Computed values

HfFeCoB$_2$ (I$\bar{4}$m2) / DFT (r2SCAN) / volume: 10.3 Å^3/atom
Li$_8$PbO$_6$ (R$\bar{3}$), $\mathrm{Cl_{O}}$ defect, in the growth environment that most promotes this defect / r2SCAN with HSE06 band edges (remark: further charges may be stable) / defect formation energy at mid-gap: 1.65 eV
SrCuScSeS2 (Cmcm) / r2SCAN+SOC (remark: The undoped crystal's own electrons and holes change the coefficient by 10 μV/K or more up to 10¹⁸ per cm³ at 900 K, and the second set's often at heavier doping and lower temperature too. Those values hang on the gap, and on giving electrons and holes the same relaxation time. r2SCAN usually makes a gap too narrow. HSE06 gives these bands a gap of 1.68 eV) / Seebeck coefficient at zero doping and 600 K with 1/τ(E) ∝ DOS(E): -90 μV/K / Seebeck coefficient at zero doping and 900 K with 1/τ(E) ∝ DOS(E): -120 μV/K
NbIrSi (Pnma), holes / r2SCAN+SOC (remark: The undoped crystal's own electrons and holes change the coefficient by 10 μV/K or more up to 10²¹ per cm³ at 300 K, up to 10²¹ at 600 K and up to 10²¹ at 900 K, and the second set's often at heavier doping and lower temperature too. Those values, of which some even have their sign reversed, hang on the overlap, and on giving electrons and holes the same relaxation time. HSE06 gives these bands no gap) / thermopower S with 1e+18 carriers/cm³ at 900 K: -4 μV/K / thermopower S with 1e+19 carriers/cm³ at 900 K: -4 μV/K / thermopower S with 1e+20 carriers/cm³ at 900 K: -3 μV/K / thermopower S with 1e+21 carriers/cm³ at 900 K: 4 μV/K
CoPt2Ni3GeSi5 (Pmm2) / DFT (r2SCAN) / electronic density of states near the Fermi level (within about 0.4 eV): 0.269 states/eV per atom
Hf$_2$Pt$_9$In (P4/mmm) / DFT (r2SCAN) / second-order elastic constant C$_{11}$: 330 GPa / second-order elastic constant C$_{12}$: 192 GPa / second-order elastic constant C$_{13}$: 190 GPa / second-order elastic constant C$_{33}$: 322 GPa / second-order elastic constant C$_{44}$: 114 GPa / second-order elastic constant C$_{66}$: 123 GPa
(100) Pd$_3$Au$_3$Cu$_2$ surface (Immm), film 7.8 angstroms in thickness / EAM (force field) / surface energy: 1.40 J/m2
Ba5SrO6 (C2/m), interstitial Sr, in the growth that favours it most / r2SCAN with HSE06 band edges (remark: further charges may be stable) / formation energy E$_f$ of the defect with charge 0 for a Fermi level at the top of the valence band: 4.88 eV
Sr$_2$Zn$_5$Si$_3$ (P4mm) / DFT (r2SCAN) / Si–Si nearest-neighbor distance: 2.42 angstrom / minimum Zn–Si interatomic distance: 2.48 angstrom / minimum Sr–Si interatomic distance: 3.23 angstrom
KTaO3 (C2/c), (110) surface, 7.8 Å film / vdW-DF (remark: doubtful: it includes the strain energy of another functional's geometry) / surface energy: 0.60 J/m2
TaNi$_{12}$Ge$_3$ (P4/mmm) / DFT (r2SCAN) / Ta 5d projected DOS at the Fermi level (states/eV per Ta atom): 0.097 / Ni 3d projected DOS at the Fermi level (states/eV per Ni atom): 0.22 / Ge 4s projected DOS at the Fermi level (states/eV per Ge atom): 0.003 / Ge 4p projected DOS at the Fermi level (states/eV per Ge atom): 0.18
Cs$_2$RbScF$_6$ (I4/m) / hybrid DFT (HSE06) / calculated minimum direct energy gap: 8.87 eV / calculated band gap in the presence of spin-orbit coupling: 8.80 eV
Sr$_2$FePtO$_6$ (P2$_1$/c), temperature: 300 K / r2SCAN+U / median heat-carrier MFP: 15 nm / median velocity of the phonons responsible for heat conduction: 2.7 km/s / median lifetime of heat-carrying phonons: 4.9 ps
RbSnGeTe$_3$ (Cmcm) / r2SCAN+rVV10 / color coordinate L*: 65 / color coordinate a*: 1 / b* coordinate in CIELAB colour space: -4 / chroma C*: 4
TaV5W4 (P4/mmm) / DFT (r2SCAN) / ε$_2$ at 3 eV excluding the intraband (Drude) term: 20 / ε$_2$ at 5 eV excluding the intraband (Drude) term: 24
HfZrCoSi$_2$ (C2/m) / DFT (r2SCAN) (remark: metallic, and in good metals electrons carry most of the heat) / Pugh ratio (K/G): 1.53 / longitudinal speed of sound: 6.19 km/s / v$_t$: 3.66 km/s / Debye-averaged speed of sound: 4.05 km/s / θ$_{Debye}$: 482 K / theoretical minimum κ$_L$: 1.2 W/m-K